Computed values

Calculations on holes in Ti2FeNiSb2 [R3m] with r2SCAN + spin-orbit coupling (remark: The undoped crystal's own electrons and holes change the coefficient by 10 μV/K or more up to 10¹⁹ per cm³ at 900 K, and the second set's often at heavier doping and lower temperature too. Those values hang on the gap, and on giving electrons and holes the same relaxation time. HSE06 gives these bands a gap of 1.50 eV) yield a maximum power factor per unit relaxation time (PF/τ) at 300 K of 16 ×10¹⁰ W/(m K² s), a maximum power factor per unit relaxation time (PF/τ) at 600 K of 43 ×10¹⁰ W/(m K² s) and a maximum power factor per unit relaxation time (PF/τ) at 900 K of 55 ×10¹⁰ W/(m K² s). Calculations on holes in LuRh3C [Pm-3m] with HSE06 + spin-orbit coupling yield a maximum power factor per unit relaxation time (PF/τ) at 300 K of 14 ×10¹⁰ W/(m K² s), a maximum power factor per unit relaxation time (PF/τ) at 600 K of 36 ×10¹⁰ W/(m K² s) and a maximum power factor per unit relaxation time (PF/τ) at 900 K of 49 ×10¹⁰ W/(m K² s). With HSE06 + spin-orbit coupling, we obtain for electrons in BaSr(O2)2 [C2/m] a maximum power factor per unit relaxation time (PF/τ) at 300 K of 22 ×10¹⁰ W/(m K² s), a maximum power factor per unit relaxation time (PF/τ) at 600 K of 59 ×10¹⁰ W/(m K² s) and a maximum power factor per unit relaxation time (PF/τ) at 900 K of 99 ×10¹⁰ W/(m K² s). Calculations on electrons in the conduction band of YInSeS [P-6m2] with r2SCAN + spin-orbit coupling (remark: The undoped crystal's own electrons and holes change the coefficient by 10 μV/K or more up to 10¹⁸ per cm³ at 900 K, and the second set's often at heavier doping and lower temperature too. Those values hang on the gap, and on giving electrons and holes the same relaxation time. r2SCAN usually makes a gap too narrow. HSE06 gives these bands a gap of 1.16 eV) yield a maximum S²σ/τ at 300 K for abs(S) ≥ 100 μV/K of 10 ×10¹⁰ W/(m K² s). Calculations on electrons in the conduction band of Ba2CaGa2P4 [C2/m] with HSE06 + spin-orbit coupling yield a maximum S²σ/τ at 300 K for abs(S) ≥ 100 μV/K of 8.0 ×10¹⁰ W/(m K² s). Calculations on holes in hexagonal Rb3Bi [P63/mmc] with HSE06 + spin-orbit coupling yield a maximum power factor per unit relaxation time (PF/τ) at 300 K of 17 ×10¹⁰ W/(m K² s), a maximum power factor per unit relaxation time (PF/τ) at 600 K of 14 ×10¹⁰ W/(m K² s) and a maximum power factor per unit relaxation time (PF/τ) at 900 K of 6.5 ×10¹⁰ W/(m K² s). Calculations on electrons in the conduction band of Sr2ZnSbN [P21/m] with HSE06 + spin-orbit coupling yield a maximum power factor per unit relaxation time (PF/τ) at 300 K of 15 ×10¹⁰ W/(m K² s), a maximum power factor per unit relaxation time (PF/τ) at 600 K of 31 ×10¹⁰ W/(m K² s) and a maximum power factor per unit relaxation time (PF/τ) at 900 K of 43 ×10¹⁰ W/(m K² s). Calculations on electrons in the conduction band of CaSi2B2O8 [P-1] with HSE06 + spin-orbit coupling yield a maximum S²σ/τ at 300 K for abs(S) ≥ 100 μV/K of 4.7 ×10¹⁰ W/(m K² s).